- monoclinic intermetallic SrInAl (C2/m): DFT-r2SCAN cell volume per atom 27.4 Å^3/atom
- GeSi5C2 (Pmm2), +3.6% uniaxial strain along [100], other dimensions held: DFT-r2SCAN ⟨d_NN⟩ 2.119 Å, shortest bond length from Si to its first coordination sphere 1.982 Å, maximum first-shell bond length around silicon 2.307 Å
- hexagonal KAs4O6I (P6/mmm): r2SCAN+rVV10 average volume of potassium atoms by Bader partitioning 20.6 Å3, average volume of arsenic atoms by Bader partitioning 15.6 Å3, average volume of oxygen atoms by Bader partitioning 15.3 Å3, average volume of iodine atoms by Bader partitioning 42.4 Å3
- monoclinic KScH2As2O8 (C2/c): DFT-r2SCAN u_rms(O) along a at 298 K 0.136 Å, square root of the b-axis mean-square displacement of O at 298 K 0.139 Å, root mean square atomic displacement (O, ∥ c, 298 K) 0.114 Å
- tetragonal SrCu4TiO(PO4)4 (P42_12): r2SCAN+U largest on-site spin moment (sphere-integrated) 0.73 μB, average spin splitting in the highest 1 eV of occupied states 0.005 eV, average spin splitting within 1 eV above the conduction band minimum 0.005 eV, ΔE (lowest non-altermagnetic order minus lowest altermagnetic order) 0.0 meV per magnetic atom
- BaAg2In6 (P4/mmm): DFT-r2SCAN density of states at the Fermi level 0.33 per eV per atom
- rhombohedral intermetallic Sc4Cu2AuAl (R-3m): DFT-r2SCAN real permittivity ε′ at 633 nm -0.20, imaginary part of the dielectric function at 633 nm 13
- hexagonal platinum tin antimonide (Pt2SnSb) (P-6m2): DFT-r2SCAN ρλ product along the least favorable axis 18.9 ×10⁻¹⁶ Ω m²
- tetragonal samarium ruthenium aluminum boride (SmRu2Al2B) (P4/mmm), temperature: melting, phases: both: ab initio molecular dynamics (r2SCAN, at a learned potential's melting point) solid-phase volume V_s at the calculated T_m (AIMD) 16.91 Å^3/atom
- TiMnC (P-62m): DFT-r2SCAN unscreened free-carrier plasma energy ħω_p 2.34 eV, minimum principal-axis bare plasma energy ħω_p,min 1.69 eV, lowest plasmon excitation energy 13.25 eV, solar absorptivity of the opaque material 46 %, light transmittance τ_v of a 10 nm layer 12 %, hyperbolic bandwidth 0.00 eV
- monoclinic YCI (C2/m): r2SCAN+rVV10 EFG V_zz (Y) -6.66 ×10²¹ V/m², Y quadrupolar asymmetry parameter η_Q 0.25, EFG V_zz (C) -4.98 ×10²¹ V/m², C quadrupolar asymmetry parameter η_Q 0.16, EFG V_zz (I) 8.25 ×10²¹ V/m², I quadrupolar asymmetry parameter η_Q 0.30
- rhombohedral SiAs2Te4 (R-3m): r2SCAN+rVV10 reflection dip wavelength λ_dip 690 nm, reflectance at the dip minimum 68 %
- rhombohedral ZrNBr (R-3m): r2SCAN+D4 calculated VBM–CBM gap 1.76 eV
- Er10Mn13C18 (I-43m): DFT-r2SCAN cell volume per atom 12.4 Å^3/atom
- rhombohedral intermetallic CaAl3 (R-3m): DFT-r2SCAN unscreened free-carrier plasma energy ħω_p 4.33 eV, minimum principal-axis bare plasma energy ħω_p,min 4.25 eV, lowest plasmon excitation energy 13.60 eV, −ε_1/ε_2 at 633 nm 0.50, solar absorptivity of the opaque material 29 %, light transmittance τ_v of a 10 nm layer 17 %
- rock salt TmTe, 4f electrons not frozen in the core: r2SCAN+rVV10 ΔE_f -1.77 eV atom⁻¹
- Rb2LaOsO6 (Fm-3m): DFT-r2SCAN magnitude of the Os spin magnetic moment with spin-orbit coupling 0.34 μB, spin contribution to the total magnetic moment with SOC 0.79 μB per formula unit
- monoclinic rhenium germanide (ReGe2) (C2/m): DFT-r2SCAN shear modulus G 104 GPa, elastic modulus 260 GPa, Poisson's ratio 0.25, volumetric mass density 11.4 g/cm³, hydrostatic bulk modulus 168 GPa, A^U 0.66
- AlGaAs2(001)–IrGa interface: DFT-r2SCAN areal energy density of the interface 0.67 J m⁻²
- amorphous Si4O5N2, O on N's site, mean over sites: DFT-HSE06 (remark: this method missed its lab check in oxides; a learned potential made the glass; HSE06 spreads holes too much in silica) vertical charge transition level above the VBM, charge 0 to +1 1.18 eV, vertical trap depth below the conduction band edge for q = 0 → +1 4.31 eV
- orthorhombic Al4CO4 (Cmc2_1): DFT-PBEsol (remark: without LO-TO splitting) highest Γ-point phonon frequency 892 cm-1
- tetragonal intermetallic Ba2CaPt2 (P4/mbm): DFT-r2SCAN Bader partial charge averaged over Ba sites 1.15 e, Bader partial charge averaged over Ca sites 0.94 e, Bader partial charge averaged over Pt sites -1.62 e
- monoclinic EuVSi2O7 (C2): r2SCAN+U ΔE_f -3.05 eV atom⁻¹
- hexagonal intermetallic Sc2VCo3 (P6_3/mmc): DFT-r2SCAN real permittivity ε′ at 633 nm 2.7, imaginary part of the dielectric function at 633 nm 30